DFT results

We ran PBEsol+DMFT on ordered Hf0.5Zr0.5Ta0.5Nb0.5Sn [C2] and found that its γ is 3.336 mJ/(mol K²).
When Y2FeRu3As2P2 [C2] is calculated with PBEsol+DMFT, the γ is 12.33 mJ/(mol K²).
We ran PBEsol+DMFT on the (100) surface plane of ZrNbSb [Pnma] (11.0 Å film) and found that its γ is 4.077 mJ/(mol K²).
We ran PBEsol+DMFT on NaVNiAs2 [I-4m2] and found that its γ is 6.270 mJ/(mol K²).